Rb4MnSbCl12 (P4/mmm, #123) | r²SCAN+U+rVV10 | net magnetic moment 0.00 μB/formula unit
KCu3S3 (P-62m, #189) | DFT (r2SCAN) | net magnetic moment 0.00 μB/formula unit